Calculated properties

rhombohedral Al2BiLaO6 in #146
functional: GGA-PBEsol
unit cell volume (hexagonal axes, 30 atoms): 325.2 Å³